Y3MgNi2 [P4/mmm, No. 123] by r2SCAN => reflectivity for light of wavelength 450 nm 44 %, reflectivity for light of wavelength 550 nm 47 %, reflectivity for light of wavelength 633 nm 48 %, reflectivity for light of wavelength 650 nm 48 %
HfTi2SnS8 [P3m1, No. 156], neutral interstitial O, simulation box of 36 atoms by HISS (remark: doubtful: the cells may differ in a second way, such as a distortion that only some of them made, so their differences needn't come from the stated change) => calculated max. energy gap near EF 1.808 eV, calculated gap between the highest occupied and lowest unoccupied levels 1.808 eV
Cs2NiFeS4 [Fddd, No. 70] by HSE06 => calculated direct band gap 1.65 eV
Tl3NbS4 [I-43m], holes by HSE06 with spin–orbit coupling => Seebeck coefficient (1e+18 cm⁻³ doping, 600 K) 731 uV/K, Seebeck coefficient (1e+19 cm⁻³ doping, 600 K) 533 uV/K, Seebeck coefficient (1e+20 cm⁻³ doping, 600 K) 336 uV/K, Seebeck coefficient (1e+21 cm⁻³ doping, 600 K) 146 uV/K
KCa3RhO6 [R-3c, No. 167] by r2SCAN with spin–orbit coupling => MAE/V -7.12 MJ/m³, MAE -6.4 meV per magnetic atom
La6Pd13Cd4 [Im-3m, No. 229] by r2SCAN => interband contribution to ε2 at 0.5 eV 41, interband contribution to ε2 at 0.75 eV 53, interband contribution to ε2 at 1 eV 29, interband contribution to ε2 at 1.25 eV 25, interband contribution to ε2 at 1.5 eV 25, interband contribution to ε2 at 2 eV 17
La2W2O9 [P-1], (100) surface, ending in half a plane of O over half a plane of O and O, from the bulk band edges by HSE06 => surface electron affinity χ 3.68 eV
ordered InP0.25As0.25Sb0.5 [I-42m, No. 121] by HSE06 => calculated energy gap 0.36 eV
PdPtZn [Pm], (100) surface, ending in half a plane of Pd over Zn and Pd by r2SCAN => work function φ 4.69 eV
La2Pd3AgSi4 [P-4m2, No. 115] by r2SCAN => CIE L* 74, CIELAB red-green coordinate a* 3, yellowness (b*) 3, chroma C* 4
magnesium silicide [Fm-3m, No. 225], Al replacing Si by r2SCAN with HSE06 band edges => ε(0/-1) − Ev 0.11 eV, Ec − ε(0/-1) 0.45 eV
CaAg3O4 [Pm-3n, No. 223] by r2SCAN => reflectance dip wavelength 680 nm, reflectance at the local minimum of the reflection spectrum 2 %